Calculated properties

Be1 Br1 Cl1 in Ima2
functional: r2SCAN+rVV10
electron DOS mass mde: 0.62 m_0
Nc at 300 K: 1.2e+19 cm^-3
energy of the next conduction band above the lowest one: 0.09 eV
effective mass (holes): 5.0 m_0
hole density-of-states effective mass: 7.7 m_0
effective density of states at the valence band edge at 300 K: 5.3e+20 cm^-3

C6 Cd1 Fe1 Fr2 N6 in Fm-3m
functional: r2SCAN shifted to the HSE06 gap
E_onset (direct absorption, α = 10/μm): 6.05 eV
absorption coefficient at 589 nm from direct transitions: 0.00 per μm
maximum theoretical PV efficiency for a 0.5-micrometer-thick absorber (direct absorption only): 0.0 %

NaErS2 in R-3m, at 600 K
functional: r2SCAN
median speed of the phonons responsible for heat conduction along the easiest heat-flow direction: 1.6 km s⁻¹
median lifetime of the phonons responsible for heat conduction along the easiest heat-flow direction: 3.9 ps

Nb-Ga-Al compound NbGaAl4 in P6_322, spin-orbit: if heavy
functional: isotropic Eliashberg theory in r2SCAN
isotropic Eliashberg Tc: 16.6 K

yttrium zirconium indium nitride (Y2ZrInN) in P4/mmm
functional: r2SCAN
volume per atom: 20.9 Å^3/atom

ordered MgSn0.5Ge0.5P2 in I-4
functional: r2SCAN
remark: signs depend on the cell's orientation
electro-optical coefficient r63: -3.00 pm/V
electro-optical coefficient r41: -2.90 pm/V
electro-optical coefficient r51: 0.46 pm/V
electro-optical coefficient r13: 0.42 pm/V

B12 Hf7 Sb1 Sn1 in P3m1
functional: PBEsol
volume per atom: 11.9 Å^3/atom

KC6OF5·2H2O in C2/c
functional: r2SCAN + spin-orbit coupling
valence-band spin splitting: 0.00 meV
linear spin-splitting coefficient for holes: 0.00 eV Å
SOC-induced conduction-band spin splitting: 0.00 meV
SOC-induced spin-splitting parameter α (conduction band): 0.00 eV Å

manganese iron tungsten phosphide (MnFeW2P4) in P-6m2, superlattice with 2/2 periodicity
functional: PBEsol
mass per unit volume: 9.592 g cm⁻³
mean distance to the closest neighbouring atom: 2.313 Å
a-axis lattice constant: 3.230 Å
cell parameter along the c axis: 23.08 Å
avg. distance from Fe to its 6 NNs: 2.233 Å
avg. distance from Mn to its 6 NNs: 2.302 Å

Co-Mo-Ga compound Co2MoGa in Fm-3m
functional: r2SCAN
theoretical band gap Eg: 0.00 eV

Ca1 Ge1 Pt1 Si2 in I4mm
functional: r2SCAN
reflectivity for light of wavelength 450 nm: 51 %
reflectivity for light of wavelength 550 nm: 47 %
reflectivity for light of wavelength 633 nm: 51 %
reflectivity for light of wavelength 650 nm: 52 %

Sc-Hf-Co compound Sc2HfCo in Cmcm
functional: r2SCAN
dNN(Hf–Co): 2.50 Å
dNN(Sc–Co): 2.63 Å

amorphous (Al2O3)0.471(ZrO2)0.397(SiO2)0.132
functional: r2SCAN+rVV10
remark: a learned potential made the glass
mass density ρm: 3.918 g cm⁻³
Young's modulus E: 152.846 GPa
mean cation coordination number: 5.147
average bond length: 1.916 Å
E_form: -3.319 eV/atom

titanium aluminum carbide (Ti4AlC3) in P6_3/mmc
functional: r2SCAN
shear modulus: 150 GPa
elastic modulus: 353 GPa

Pt-Au-In compound PtAuIn2 in P-3m1
functional: r2SCAN
plasma frequency ωp: 7.27 eV
square root of the mean-square Fermi velocity: 11.0 ×10⁵ m/s
figure of merit ρ0λ: 10.6 ×10⁻¹⁶ Ω m²
lowest free-carrier plasma energy: 5.35 eV
max. plasma freq.: 8.07 eV
electrical resistivity times electron mean free path (ρ·λ) for transport along the best axis: 8.79 ×10⁻¹⁶ Ω m²

lithium zinc iron oxide (Li4ZnFeO6) in C2
functional: r2SCAN+U
conduction-band effective mass along b: 3.7 m_0
me* at 15° from the ab-plane normal: 4.5 m_0
effective electron mass at 15° to the a direction: 48 m_0

yttrium germanide (Y2Ge) in P-62m
functional: r2SCAN
net spin moment: 0.66 μB/atom

ilmenite zinc metastannate, oxygen self-interstitial
functional: HSE06
double donor level (+2/+1) above Ev: 0.85 eV
double donor level (+2/+1) below Ec: 2.50 eV
donor level (+1/0) above Ev: 1.09 eV
donor level (+1/0) below Ec: 2.27 eV
transition level (0/−2) above Ev: 2.99 eV
transition level (0/−2) below Ec: 0.36 eV

lithium copper protactinium sulfide (LiCuPaS3) in P2_1/m
functional: r2SCAN
main component Vzz of the EFG tensor at Li: -0.041 ×10²¹ V/m²
asymmetry parameter η of the Li EFG tensor: 0.55
magnitude of the Li quadrupole coupling constant: 0.039 MHz
highest nuclear quadrupole resonance frequency of lithium: 0.021 MHz
main component Vzz of the EFG tensor at Cu: 0.36 ×10²¹ V/m²
asymmetry parameter η of the Cu EFG tensor: 0.48

Cu-Ag compound Cu5Ag4 in I4/m
functional: MS-PBEl
theoretical band gap Eg: 0.00 eV

ordered CsSr0.5Ca0.5Sb in P-4m2
functional: r2SCAN+rVV10
volume per atom: 44.9 Å^3/atom

PoF4 in I41/amd
functional: r2SCAN
electron DOS mass mde: 3.5 m_0
Nc at 300 K: 1.7e+20 cm^-3
energy of the next conduction band above the lowest one: 1.08 eV
effective mass (holes): 3.0 m_0
hole density-of-states effective mass: 7.2 m_0
effective density of states at the valence band edge at 300 K: 4.9e+20 cm^-3

titanium zinc nitride (Ti4ZnN2) in Cmcm
functional: r2SCAN
interband imaginary permittivity ε″ at 3 eV: 14
interband imaginary permittivity ε″ at 5 eV: 7.6

Cu5 Li2 O14 Si4 in P-1
functional: Meep, on r2SCAN+U with the gap of HSE06
wire-grid polarizer extinction ratio at 365 nm: 0.0 dB
transmittance of the wire-grid polariser at a wavelength of 365 nm: 96 %

Y2O2(O2) in P21/c
functional: r2SCAN
volume per atom: 12.9 Å^3/atom

ordered AlAs0.5P0.25Sb0.25 in I-4, constrained to the Ga4As2PSb lattice
functional: GFN1-xTB (tight binding)
remark: without LO-TO splitting
top zone-centre optical mode: 323 1/cm

amorphous (TiO2)0.451(Al2O3)0.22(HfO2)0.329
functional: r2SCAN with HSE06's shift
remark: a learned potential made the glass
theoretical Tauc gap: 4.18 eV
refractive index at 633 nm: 2.090

lanthanum aluminum neptunium oxide (LaAlNpO6) in P-31c
functional: r2SCAN
magnitude of ms(Np) with SOC: 0.94 μB
total spin mag. moment incl. SO coupling: 0.94 μB per formula unit

Ca1 P2 Pt7 Sb2 in I4/mmm
functional: r2SCAN
elastic modulus c11: 197 GPa
elastic modulus c12: 140 GPa
elastic modulus c13: 92.2 GPa
elastic modulus c33: 243 GPa
elastic modulus c44: 39.4 GPa
elastic modulus c66: 93.2 GPa

B2 Ba1 S4 in Cc
functional: r2SCAN
κph,a (300 K, r2SCAN BTE): 1.38 W/m·K
κ_lat,b (300 K, BTE, r2SCAN): 0.83 W/m·K
κph ∥ c (300 K, BTE, r2SCAN): 2.61 W/m·K
Λ at κ_cum/κL = 0.5 (r2SCAN phonon BTE, 300 K): 13.5 nm
Tr(κL)/3 of the isotopically pure material at 300 K (BTE, r2SCAN functional): 1.55 W/m·K
r2SCAN BTE 4ph share of heat-carrying phonon scattering at T = 300 K: 12.7 %

Cl10 Cu4 K4 O1 in C2/c
functional: r2SCAN
elastic modulus c44: 4.4 GPa
elastic modulus c55: 6.9 GPa
elastic modulus c66: 9.5 GPa
elastic modulus c15: -2.4 GPa
elastic modulus c25: 0.4 GPa
elastic modulus c35: -3.0 GPa

LiMnIn2Cl5 in Cmc21
functional: r2SCAN+U+rVV10
3d orbital population per Mn atom (occupied states): 5.2
VBM-referenced center of mass of the occupied Mn 3d partial DOS: -3.88 eV
5s orbital population per In atom (occupied states): 1.9
VBM-referenced center of mass of the occupied In 5s partial DOS: -2.35 eV
5p orbital population per In atom (occupied states): 0.8
3p orbital population per Cl atom (occupied states): 5.6